DFT results

With DFT (r2SCAN), we obtain for In2Al5Sb7 (space group R3m) a unit cell volume (hexagonal axes) of 1303 Å³, a number of atoms in the cell of 42 and a volume per atom of 31.02 Å³. Calculations on Na2LiScF6 (space group Fm-3m) with DFT-PBE yield a unit cell volume of 514.5 Å³, a number of formula units Z of 4 and a volume per atom of 12.86 Å³. Calculations on TiFeCoIn (space group F-43m) with DFT (r2SCAN) yield a unit cell volume of 229.8 Å³ and a number of formula units Z of 4. With hybrid DFT (HSE06), we obtain for LiFeO2 (space group Fdd2) a unit cell volume of 819.8 Å³, a number of formula units Z of 16 and a volume per atom of 12.81 Å³. With DFT (LDA), we obtain for ScBi2AlO6 (space group P-6m2) a unit cell volume (Z = 1) of 134.2 Å³ and a volume per atom of 13.42 Å³. With DFT (r2SCAN), we obtain for Ce4Mo4Al7C3 (space group P-1) a unit cell volume (Z = 1) of 310.9 Å³. With r2SCAN+rVV10, we obtain for Ag5SbPON (space group P-1) a unit cell volume of 1200 Å³ and a number of formula units Z of 8. Calculations on La2PtO5 (space group C2/c) with DFT (r2SCAN) yield a unit cell volume (Z = 8) of 882.6 Å³. With mBEEF, we obtain for VMo (space group Pm-3m) a unit cell volume of 28.30 Å³, a number of formula units Z of 1 and a volume per atom of 14.15 Å³. Calculations on PbZnSSe (space group R3m) with rev-vdW-DF2 yield a unit cell volume (hexagonal axes, Z = 9) of 998.0 Å³ and a volume per atom of 27.72 Å³. Calculations on Ni3Sb (space group Pm-3m) with DFT-PBE yield a unit cell volume of 52.13 Å³ and a number of formula units Z of 1. Calculations on CeNiGe (space group P63/mmc) with DFT (r2SCAN) yield a unit cell volume of 115.0 Å³ and a number of formula units Z of 2. Calculations on Y2Ni2Al (space group Cmmm) with DFT (r2SCAN) yield a unit cell volume (10 atoms) of 192.3 Å³. With DFT-PBEsol, we obtain for Ta (space group Fd-3m) a unit cell volume of 438.2 Å³, a number of atoms in the cell of 24 and a volume per atom of 18.26 Å³. With MACE-MPA-0 (machine-learned potential), we obtain for HfZrTi2Nb4Ge4 (space group Amm2) a unit cell volume of 430.7 Å³ and a number of formula units Z of 2. With r2SCAN+U, we obtain for Ti2RuO6 (space group P2_1/c) a unit cell volume of 189.4 Å³, a number of formula units Z of 2 and a volume per atom of 10.52 Å³. Calculations on SrAgGa2Sn (space group Imm2) with SevenNet-l3i5 (machine-learned potential) yield a unit cell volume (10 atoms) of 239.7 Å³. Calculations on Fe2Ir4Pt3 (space group C2/m) with MACE-MPA-0 (machine-learned potential) (remark: not the ground state) yield a unit cell volume (18 atoms) of 259.2 Å³. Calculations on TlSnI3 (space group Pnma) with r2SCAN+rVV10 yield a unit cell volume of 780.6 Å³ and a number of formula units Z of 4. Calculations on LiCeMgAu (space group P4/nmm) with DFT (r2SCAN) yield a unit cell volume of 186.6 Å³, a number of atoms in the cell of 8 and a volume per atom of 23.33 Å³. Calculations on Ni2PtFe (space group P4/mmm) with DFT-PBEsol yield a unit cell volume of 47.83 Å³ and a number of atoms in the cell of 4. With optB88-vdW, we obtain for NbMoN2 (space group P-6m2) a unit cell volume of 42.90 Å³, a number of atoms in the cell of 4 and a volume per atom of 10.72 Å³. With DFT (r2SCAN), we obtain for Co4ZnSi3 (space group R3) a unit cell volume (hexagonal axes, Z = 3) of 263.3 Å³. With DFT (r2SCAN), we obtain for Pu2RuOsB8 (space group Amm2) (remark: not the ground state) a unit cell volume (24 atoms) of 247.4 Å³. Calculations on Cs3P2Br9 (space group R3m) with r2SCAN+rVV10 yield a unit cell volume (hexagonal axes) of 1375 Å³, a number of atoms in the cell of 42 and a volume per atom of 32.74 Å³. With PBE+D3(BJ), we obtain for MgSnO2 (space group P4mm) a unit cell volume (Z = 1) of 68.39 Å³ and a volume per atom of 17.10 Å³. Calculations on Na6CuPd2O6 (space group Immm) with DFT (r2SCAN) yield a unit cell volume (Z = 2) of 399.0 Å³. With DFT-PBEsol, we obtain for LaAuSn (space group P6_3mc) a unit cell volume (Z = 2) of 151.3 Å³. With DFT-PBEsol, we obtain for La2Zn3Si (space group Fmmm) a unit cell volume (48 atoms) of 1044 Å³. Calculations on Na2IrTaO6 (space group P21/c) with DFT (r2SCAN) yield a unit cell volume (Z = 2) of 226.2 Å³ and a volume per atom of 11.31 Å³. With r2SCAN+rVV10, we obtain for Cs2HgBrCl3 (space group Immm) a unit cell volume of 497.6 Å³, a number of formula units Z of 2 and a volume per atom of 35.54 Å³. With DFT (LDA), we obtain for TaNbBi2 (space group Imm2) a unit cell volume of 175.7 Å³ and a number of formula units Z of 2.